DFT results

DFT-r2SCAN run on WFe2Ir [#123] finished: cell volume V = 52.64 Å³, number of formula units Z = 1, volume per atom = 13.16 Å³
PET-MAD-S 1.6 (machine-learned potential) run on Sr2CaSnSe4 [#10] finished: volume of the unit cell = 230.7 Å³, number of atoms in the cell = 8, volume per atom = 28.84 Å³
WC run on CsKLaBiSe4 [#10] finished: unit cell volume (8 atoms) = 262.3 Å³
DFT-r2SCAN run on Ta3Mo [#65] finished: unit cell volume (Z = 2) = 138.9 Å³, volume per atom = 17.36 Å³
PBE+D3(BJ) run on AlB3P4 [#44] finished: volume of the unit cell (Z = 2) = 268.7 Å³, volume per atom = 16.79 Å³
MACE-MPA-0 (machine-learned potential) run on TiNiAl [#194] finished: unit cell volume (6 atoms) = 83.20 Å³
rVV10 run on HfTiNb2Se8 [#12] finished: cell volume V = 559.8 Å³, number of formula units Z = 2, volume per atom = 23.33 Å³
DFT-HSE06 run on LaScZn2 [#123] finished: unit cell volume = 90.74 Å³, number of formula units Z = 1
DFT-PBE run on Cs2PbI4 [#227] finished: cell volume V (56 atoms) = 3529 Å³
SevenNet-0 (machine-learned potential) run on Co2Fe [#15] finished: unit cell volume = 132.6 Å³, number of atoms in the cell = 12, volume per atom = 11.05 Å³
DFT-r2SCAN run on cubic disilver oxide [#224] finished: conventional cell volume (Z = 2) = 107.4 Å³
DFT (LDA) run on SrCo2Ge2 [#139] finished: unit cell volume (10 atoms) = 163.6 Å³